| Formula | Space group | Case | Functional | Result |
|---|---|---|---|---|
| VP | Pnma | - | PBEsol+DMFT | largest screened d-shell local moment in the paramagnetic phase 0.172 μB; largest instantaneous d-shell magnetic moment 1.853 μB; mass enhancement factor 1.260 |
| BaLaMn2S5 | P4/mmm, #123 | -0.75% biaxial strain in the (001) plane | PBEsol+DMFT | largest screened d-shell local moment in the paramagnetic phase 3.837 μB; largest instantaneous d-shell magnetic moment 3.966 μB |
| Li2MnSiSe4 | I-4, #82 | - | PBEsol+DMFT | largest screened d-shell local moment in the paramagnetic phase 4.800 μB; largest instantaneous d-shell magnetic moment 4.821 μB |
| TiRh4Al3 | P4/mmm, #123 | - | PBEsol+DMFT | largest screened d-shell local moment in the paramagnetic phase 0.085 μB; largest instantaneous d-shell magnetic moment 1.515 μB; mass enhancement factor 1.119 |
| CaZrCo2 | P4/mmm | on the lattice of CaZrIr2 | PBEsol+DMFT | largest screened d-shell local moment in the paramagnetic phase 0.408 μB; largest instantaneous d-shell magnetic moment 1.450 μB; mass enhancement factor 1.874 |
| AgZnVS2O2 | C2 | - | PBEsol+DMFT | largest screened d-shell local moment in the paramagnetic phase 0.000 μB; largest instantaneous d-shell magnetic moment 1.584 μB |
| La3PdGa3Ge2 | P-62m, #189 | Bi incorporated on the Ge sublattice, 25% Bi | PBEsol+DMFT | largest screened d-shell local moment in the paramagnetic phase 0.021 μB; largest instantaneous d-shell magnetic moment 0.780 μB |
| FeNi2Te4 | C2/m, #12 | +1% biaxial strain in the (100) plane, other dimensions held | PBEsol+DMFT | largest screened d-shell local moment in the paramagnetic phase 0.651 μB; largest instantaneous d-shell magnetic moment 1.791 μB; mass enhancement factor 1.485 |
| VTaSi | P4/nmm, #129 | - | PBEsol+DMFT | largest screened d-shell local moment in the paramagnetic phase 0.509 μB; largest instantaneous d-shell magnetic moment 1.991 μB; mass enhancement factor 1.391 |
| CrMoNi10 | I4/mmm, #139 | - | PBEsol+DMFT | largest screened d-shell local moment in the paramagnetic phase 0.515 μB; largest instantaneous d-shell magnetic moment 2.085 μB; mass enhancement factor 2.029 |
| MgRuZn | Imma, #74 | - | PBEsol+DMFT | largest screened d-shell local moment in the paramagnetic phase 0.109 μB; largest instantaneous d-shell magnetic moment 1.393 μB; mass enhancement factor 1.161 |
| Co2CuSn4 | R-3m | (10-11) surface, 7.0 Å film | PBEsol+DMFT | largest screened d-shell local moment in the paramagnetic phase 0.323 μB; largest instantaneous d-shell magnetic moment 1.408 μB; mass enhancement factor 1.366 |
| pentaniobium trisilicide | P63/mcm, #193 | As incorporated on the Nb sublattice (8-fold site), 1 in 20 | PBEsol+DMFT | largest screened d-shell local moment in the paramagnetic phase 0.170 μB; largest instantaneous d-shell magnetic moment 1.751 μB |
| La2FeO4 | I4/mmm, #139 | - | PBEsol+DMFT | largest screened d-shell local moment in the paramagnetic phase 3.677 μB; largest instantaneous d-shell magnetic moment 3.730 μB |
| CsCl-type cobalt monosilicide | - | Mn incorporated on the Si sublattice, 1 in 16 | PBEsol+DMFT | largest screened d-shell local moment in the paramagnetic phase 3.305 μB; largest instantaneous d-shell magnetic moment 3.493 μB |
| VCu7Ge2 | I4/mmm, #139 | - | PBEsol+DMFT | largest screened d-shell local moment in the paramagnetic phase 2.869 μB; largest instantaneous d-shell magnetic moment 3.180 μB |
| WMoN | P4/nmm, #129 | - | PBEsol+DMFT | largest screened d-shell local moment in the paramagnetic phase 0.015 μB; largest instantaneous d-shell magnetic moment 1.708 μB; mass enhancement factor 1.043 |
| Y2MnS4 | Fd-3m, #227 | +2% uniaxial strain along [001] | PBEsol+DMFT | largest screened d-shell local moment in the paramagnetic phase 4.750 μB; largest instantaneous d-shell magnetic moment 4.777 μB |
| BaNiO3-type barium titanium selenide | - | - | PBEsol+DMFT | largest screened d-shell local moment in the paramagnetic phase 0.054 μB; largest instantaneous d-shell magnetic moment 1.468 μB; mass enhancement factor 1.053 |
| Ir3Ni3Ge2Si | P-62m | - | PBEsol+DMFT | largest screened d-shell local moment in the paramagnetic phase 0.053 μB; largest instantaneous d-shell magnetic moment 0.961 μB; mass enhancement factor 1.104 |
| TaMo2CrN2 | P4mm, #99 | neutral antisite Ta on the Cr sublattice, 24-atom cell | PBEsol+DMFT | largest screened d-shell local moment in the paramagnetic phase 2.325 μB; largest instantaneous d-shell magnetic moment 2.861 μB |
| Nb2WCN2 | P-6m2 | S substituting for N, 1 in 8 | PBEsol+DMFT | largest screened d-shell local moment in the paramagnetic phase 0.071 μB; largest instantaneous d-shell magnetic moment 1.634 μB |
| RuCo8 | I4/mmm, #139 | on the lattice of RuIr8 | PBEsol+DMFT | largest screened d-shell local moment in the paramagnetic phase 1.596 μB; largest instantaneous d-shell magnetic moment 1.895 μB |
| CsCl-type cobalt monoaluminide | - | - | PBEsol+DMFT | largest screened d-shell local moment in the paramagnetic phase 0.146 μB; largest instantaneous d-shell magnetic moment 1.315 μB; mass enhancement factor 1.388 |